{"compound": "NaCd2InBr6", "space_group": "R3", "method": "DFT (PBEsol)", "ε∞ (isotropic average)": 4.790, "directionally averaged long-wavelength refractive index": 2.188}